Calculated properties

monoclinic C2CsN5 (space group C2/c) by DFT-HSE06 -> calculated Eg (direct) 5.59 eV, calculated electronic band gap Eg with SOC included 5.59 eV
tetragonal Ir5PTi (space group P4/mmm), keeping the TiPt5P lattice by PET-OMat-S (machine-learned potential) -> minimum optical phonon frequency ω_min at the Γ point (imaginary modes negative) 77.79 1/cm
lithium formate monohydrate (CH3LiO3) by DFT-r2SCAN -> powder SHG coefficient 0.55 pm/V, largest nonlinear optical coefficient d with fundamental and second harmonic polarised in the same direction 0.96 pm/V, Miller δ 0.333 pm/V
SrYPd2In4 (space group Amm2) by DFT-r2SCAN -> N_4d(EF) of Sr in states/(eV·Sr atom) 0.41, N_4d(EF) of Y in states/(eV·Y atom) 0.85, N_4d(EF) of Pd in states/(eV·Pd atom) 0.15, N_5s(EF) of In in states/(eV·In atom) 0.067, N_5p(EF) of In in states/(eV·In atom) 0.44
orthorhombic O8TiVW2 (space group Cmmm) by PET-OMat-S (machine-learned potential) (remark: not the ground state; doubtful: it relaxed to a cell whose proportions differ from the given one's by over 8%) -> K0 196 GPa
ZrW2O8 (space group P213) by rev-vdW-DF2 -> K0 94 GPa [measured: bulk modulus 72.5 GPa (cubic)]
hexagonal Bi3CuZr5 (space group P63/mcm) by DFT-r2SCAN -> intensity reflection coefficient at 450 nm 45 %, intensity reflection coefficient at 550 nm 50 %, intensity reflection coefficient at 633 nm 50 %, intensity reflection coefficient at 650 nm 51 %
trigonal AsMgMnO6 (space group P-31c), temperature: 300 K by r²SCAN+U -> percentage ratio of third-order to harmonic forces under classical thermal sampling 16, percent 4-phonon contribution to τ⁻¹ of heat-carrying phonons 2, percentage of κ_lat carried by phonon coherences 4
monoclinic Ba2MnNbO6 (space group C2/c) by r²SCAN+U -> 1D u_rms(Ba) at 0 K 0.035 Å, 1D u_rms(Mn) at 0 K 0.037 Å, 1D u_rms(Nb) at 0 K 0.031 Å, 1D u_rms(O) at 0 K 0.058 Å
monoclinic NpO4Rb3 (space group P2/c) by DFT-r2SCAN -> CBM effective mass 22.00 mₑ
orthorhombic INi2Pr2 (space group Cmcm) by r²SCAN+rVV10 -> electron occupation of the 5d subshell per praseodymium atom 2.3, normalized first moment of the occupied Pr 5d projected density of states about EF -2.37 eV, electron occupation of the 3d subshell per nickel atom 8.8, normalized first moment of the occupied Ni 3d projected density of states about EF -2.10 eV, electron occupation of the 5p subshell per iodine atom 5.2, normalized first moment of the occupied I 5p projected density of states about EF -5.07 eV
Ga3AlP4 (space group I-42m) by G0W0 with spin-orbit coupling -> calculated electronic band gap 2.44 eV
rhombohedral B4C by PBE0 -> calculated Eg (direct) 3.27 eV [measured: band gap 2.09 eV (optical measurements)]
rhombohedral Ag3S3SeV (space group R3m), temperature: 300 K by r²SCAN+rVV10 -> percentage ratio of third-order to harmonic forces under classical thermal sampling 22, percent 4-phonon contribution to τ⁻¹ of heat-carrying phonons 46, percentage of κ_lat carried by phonon coherences 8
rhombohedral NiTe (space group R-3m) by r²SCAN+rVV10 -> sliding barrier ΔE_slide 10.12 meV/Å^2, interlayer slip barrier (harder-to-shear interface if there are two) 10.12 meV/Å^2
In3AlSb4 (space group I-42m), Sb on Al's site by r²SCAN+rVV10 with HSE06 band edges -> E(+2/+1) - E_VBM 0.34 eV, E_CBM - E(+2/+1) 0.49 eV, E(+1/0) - E_VBM 0.67 eV, donor ionization energy (+1/0) 0.16 eV
cubic Ni5Ta (space group F-43m), Cu incorporated on the Ni sublattice (16-fold site), site fraction 1/20 by DFT-r2SCAN -> near-Fermi-level density of states (DOS, window half-width ≈ 0.4 eV) 0.744 states/eV per atom
monoclinic Ba6PSSb2 (space group P21/c) by r²SCAN+rVV10 -> electron occupation of the 3p subshell per phosphorus atom 5.0, normalized first moment of the occupied P 3p projected density of states about EF -1.95 eV, electron occupation of the 3p subshell per sulfur atom 5.5, normalized first moment of the occupied S 3p projected density of states about EF -3.79 eV
Aea2 Si2CN4(100) on Fm-3m HfO2(110) by r²SCAN+rVV10 with HSE06 band edges -> barrier height for holes going from the film to the substrate 0.744 eV, barrier height for electrons going from the substrate to the film 1.08 eV
tetragonal CuGa5Mg (space group P4/mmm) by DFT-r2SCAN -> K0 69 GPa
orthorhombic Au2Ba7In2 (space group Cmmm) by DFT-r2SCAN -> atomic volume 44.0 Å^3/atom
tetragonal MoTa5 (space group P4/mmm) by DFT (LDA) -> magnetic moment 0.00 μB/atom
tetragonal HgS4SnTl2 (space group I-42m) by r²SCAN+rVV10 -> modulus of rigidity (G) 14 GPa, Young's modulus of elasticity 37 GPa
α-NaS2Sb, self-localized hole by DFT-r2SCAN (remark: no self-trapped carrier was found) -> EST 0.00 eV